Calculations on Ru₂DyCaSi₂ [P4/nmm] with DFT-r2SCAN yield a conventional cell volume (12 atoms) of 233.8 Å³ and a volume per atom of 19.48 Å³.
Calculations on BaCN₂ [C2/m] with DFT-PBEsol yield a unit cell volume of 159.1 Å³ and a number of formula units Z of 2.
Calculations on rock salt UO with vdW-DF-cx yield a volume of the conventional unit cell (8 atoms) of 111.4 Å³.
Calculations on Zr₂CaBaO₆ [P4/mmm] with rigid-ion Morse (force field) yield a unit cell volume (10 atoms) of 143.9 Å³.
With DFT-r2SCAN, we obtain for VSb₄ [C2/c] (remark: doubtful: it relaxed to a cell whose proportions differ from the given one's by over 8%) a unit cell volume of 577.8 Å³ and a number of formula units Z of 4.
Calculations on CsCl-type AgLa with optB88-vdW yield a cell volume (Z = 1) of 55.22 Å³.
With r²SCAN+rVV10, we obtain for InAgSiTe₄ [I4̄] a unit cell volume (14 atoms) of 442.1 Å³.
Calculations on LiVWS4 [Pmma] with r²SCAN+rVV10 yield a volume of the unit cell (14 atoms) of 228.3 Å³ and a volume per atom of 16.31 Å³.
With r²SCAN+U, we obtain for CaTi2O4-type Cr₂FeO₄ a cell volume of 268.5 Å³ and a number of formula units Z of 4.
Calculations on AuAg₃Ba₄Sb₄ [C2] with DFT-r2SCAN yield a cell volume V of 765.6 Å³ and a number of formula units Z of 2.
Calculations on SnNb₄C₂P [P6̄m2] with SCAN yield a volume of the unit cell (Z = 1) of 118.8 Å³.
With PET-MAD-S 1.6 (machine-learned potential), we obtain for ordered ZnS₀.₆Se₀.₄ [R3m] a unit cell volume (hexagonal axes, 30 atoms) of 624.6 Å³.
With DFT-r2SCAN, we obtain for Sc₆As₂S [C2/m] a volume of the conventional unit cell of 366.4 Å³ and a number of atoms in the cell of 18.
With DFT-r2SCAN, we obtain for Pb₉Cs₄ [R32] a cell volume (hexagonal axes, Z = 3) of 1989 Å³.
With MACE-MPA-0 (machine-learned potential), we obtain for BaZn2O3 [Immm] a cell volume of 167.2 Å³ and a number of formula units Z of 2.
With PET-MAD-S 1.6 (machine-learned potential), we obtain for KTlTiF6 [P3m1] a unit cell volume (9 atoms) of 137.3 Å³.
Calculations on NbZr3O8 [Pmm2] with DFT-PBE yield a volume of the unit cell of 136.5 Å³ and a number of formula units Z of 1.
With DFT-r2SCAN, we obtain for SrRh12B6 [R-3m] a cell volume (hexagonal axes) of 721.1 Å³ and a number of formula units Z of 3.
Calculations on NbB4 [P63/mmc] with DFT-PBEsol yield a unit cell volume (10 atoms) of 86.54 Å³ and a volume per atom of 8.654 Å³.
Calculations on Sr2CuFeO5 [Pmmm] with r²SCAN+U yield a volume of the unit cell (9 atoms) of 112.5 Å³ and a volume per atom of 12.50 Å³.
With DFT-r2SCAN, we obtain for Al₄N₃P [P3m1] a unit cell volume (Z = 1) of 99.54 Å³.
Calculations on In₅PtMg₈ [I4̄m2] with DFT-r2SCAN yield a cell volume (Z = 2) of 627.5 Å³.
Calculations on MoTa₂Se₈ [Cmmm] with PET-OMAD-S (machine-learned potential) yield a cell volume (Z = 2) of 619.9 Å³.
With DFT-r2SCAN, we obtain for Ca5CuIn4 [P4/mmm] a unit cell volume (Z = 1) of 271.1 Å³.
With MACE-MPA-0 (machine-learned potential), we obtain for AuMg₂Eu [Cmcm] a unit cell volume (16 atoms) of 400.7 Å³.
Calculations on ZrGeO4 [I41/amd] with MACE-MPA-0 (machine-learned potential) yield a unit-cell volume of 293.1 Å³ and a number of formula units Z of 4.
With DFT-PBEsol, we obtain for InCo₂Mn [Fm3̄m] a unit-cell volume of 203.8 Å³, a number of formula units Z of 4 and a volume per atom of 12.74 Å³.
Calculations on HgCuPCl [C2/m] with r²SCAN+rVV10 yield a unit-cell volume (Z = 40) of 3578 Å³.
With PBE+U, we obtain for VNb₂Mn₂O₈ [C2/c] a volume of the unit cell (Z = 4) of 636.0 Å³.
With DFT (LDA), we obtain for GaMnFe₂ [Fm3̄m] a unit cell volume (Z = 4) of 170.7 Å³.
Calculations on MoAg₆Cl₁₂ [R3̄] with DFT-r2SCAN yield a unit cell volume (hexagonal axes) of 1364 Å³ and a number of atoms in the cell of 57.
With r²SCAN+rVV10, we obtain for Bi₂K₃I₆Br₃ [P2₁/c] a conventional cell volume (Z = 4) of 2227 Å³.